First-principles data

Crystal  Space group  Theory  Result
Tl2OBr2Cl2  I4/mmm  r²SCAN+rVV10  unit-cell volume 385.1 Å³; number of atoms in the cell 14
Lu2ZrRh  P4/mmm  r2SCAN  volume of the unit cell (Z = 1) 89.03 Å³
RbPd3O6  C2/m  r²SCANh  conventional cell volume 328.0 Å³; number of atoms in the cell 20
RuGaCl6  R-3  r2SCAN  unit cell volume (hexagonal axes) 500.4 Å³; number of atoms in the cell 24
GaAl2BN4  Pm  PBE  volume of the unit cell 77.48 Å³; number of atoms in the cell 8
Ag2In2GeSe6  Cc  optB88-vdW  volume of the conventional unit cell (44 atoms) 1186 Å³; volume per atom 26.95 Å³
Hf3Sn  Pm-3n  SCAN+rVV10  volume of the conventional unit cell (8 atoms) 167.0 Å³
CsHgAs  Cmcm  r²SCAN+rVV10  unit cell volume 454.1 Å³; number of atoms in the cell 12
Pt2ZrAl  P6_3/mmc  PBE  unit-cell volume 139.5 Å³; number of formula units Z 2
silver bismuth selenide  P-3m1  r²SCAN+rVV10  volume of the conventional unit cell 99.04 Å³; number of formula units Z 1
MgZnO2  P3m1  PBEsol  cell volume 47.42 Å³; number of formula units Z 1
SrPb2F6  Immm  r2SCAN  unit cell volume 304.7 Å³; number of atoms in the cell 18